{"formula": "UPb2CaO6", "sg": "P21/c", "xc": "Boltzmann equation in r2SCAN", "average phonon broadening relative to mode frequency at room temperature from the BTE with the r2SCAN functional [%]": 15.75}
{"formula": "CaB2C6", "sg": "P6/mmm", "case": "temperature: 300", "xc": "Boltzmann equation in r2SCAN+rVV10", "average phonon broadening relative to mode frequency at room temperature from the BTE with the r2SCAN functional [%]": 0.96, "wave-like tunneling fraction of the lattice thermal conductivity at room temperature from the Boltzmann transport equation with r2SCAN [%]": 1.34}